{"formula": "YZrNi4Ga2", "sg": "P-6m2", "xc": "vdW-DF3-opt2", "cell volume V (8 atoms) [Å³]": 121.1, "volume per atom [Å³]": 15.13}
{"formula": "2H-TaS2", "xc": "rVV10", "unit cell volume [Å³]": 120.9, "number of formula units Z": 2, "volume per atom [Å³]": 20.15}
{"formula": "MnUSe4", "sg": "P2/m", "xc": "r²SCAN+rVV10", "volume of the conventional unit cell (6 atoms) [Å³]": 155.3}
{"formula": "CrTiHfN3", "sg": "I4mm", "xc": "MACE-MPA-0 (machine-learned potential)", "conventional cell volume [Å³]": 122.1, "number of formula units Z": 2}
{"formula": "Cu2PtCl6", "sg": "C2/m", "xc": "r²SCAN+rVV10", "volume of the unit cell (18 atoms) [Å³]": 405.4, "volume per atom [Å³]": 22.52}
{"formula": "ordered Al0.5Ga0.5SF", "sg": "Pm", "xc": "HSE06+D3", "volume of the unit cell [Å³]": 116.3, "number of atoms in the cell": 6, "volume per atom [Å³]": 19.38}
{"formula": "Zr2NbN3", "sg": "P-3m1", "xc": "PBEsol", "unit cell volume [Å³]": 67.98, "number of atoms in the cell": 6}
{"formula": "Rb2Mg3SnAs4", "sg": "Cm", "xc": "r²SCAN+rVV10", "cell volume V [Å³]": 564.2, "number of formula units Z": 2}
{"formula": "AgBO2", "sg": "Cc", "xc": "PBEsol", "cell volume [Å³]": 228.2, "number of atoms in the cell": 16}
{"formula": "Sb2NbAsO10", "sg": "Amm2", "xc": "MACE-MPA-0 (machine-learned potential)", "cell volume [Å³]": 453.6, "number of formula units Z": 2}
{"formula": "BeWO4", "sg": "F-43m", "xc": "r2SCAN", "unit-cell volume [Å³]": 476.4, "number of atoms in the cell": 24}
{"formula": "TiTaCu2", "sg": "P-6m2", "xc": "PBEsol", "unit cell volume (4 atoms) [Å³]": 57.92}